DFT results

Crystal, Symmetry, Theory, Remark, Electron effective mass [m_e]
AuAg3O2, #166, DFT (r2SCAN), -, 1.10
AuNaI6, #2, r2SCAN+rVV10, -, 2.00
Cs3ErAs2O8, #164, DFT (r2SCAN), -, 0.44
C15H17F2NO2, P21, r2SCAN+rVV10, -, 12.00
usovite (Al2MgCaBa2F14), -, DFT (r2SCAN), -, 0.53
ReMg2SrN4, #31, DFT (r2SCAN), -, 2.70
diantimony pentoxide (Sb2O5), #55, DFT (r2SCAN), -, 0.17
BeCd3Te4, #121, r2SCAN+rVV10, -, 0.14
Ba2Ca2AsBiS, #107, DFT (r2SCAN), -, 0.26
Li7SbO6, #146, DFT (r2SCAN), -, 0.69
chromium dinitride (CrN2), #187, DFT (r2SCAN), -, 1.20
C12H9ClN4O6, #4, r2SCAN+rVV10, -, 10.00
TiHfS2Se2, #8, SCAN+rVV10, doubtful: the gap is so narrow that the bands may be inverted, 0.59
MgIn6Cl8, R-3, r2SCAN+rVV10, -, 1.50
Rb3OBr, Pm-3m, r2SCAN+rVV10, -, 0.37
Hg3ZnS2Se2, Cmm2, TASK, -, 0.07